First-principles data

At the HSE06 level, Mn2O(PO4)2 [Pnma] shows a sizes of the largest moments within atomic spheres (Mn) of 2.65 μB.
According to r2SCAN, RbVO2(SO4) [P212121] (remark: signs depend on the cell's orientation) has a second-harmonic coefficient (d14) of -0.60 pm/V.
According to r²SCAN+rVV10, orthorhombic Al4CO4 (010) on cubic CuI (100) has a work of separation of 0.488 J/m², a shortest distance across of 1.94 Å and an interface dipole of -1.03 eV.
According to r2SCAN, Sc4Ti2In3N3 [C2/c] has an electrons per atom (filled shells, Sc 3d) of 1.7, a band centre from the Fermi level (filled shells, Sc 3d) of -2.32 eV, an electrons per atom (filled shells, Ti 3d) of 2.6, a band centre from the Fermi level (filled shells, Ti 3d) of -2.09 eV, an electrons per atom (filled shells, In 5s) of 1.2 and a band centre from the Fermi level (filled shells, In 5s) of -5.37 eV.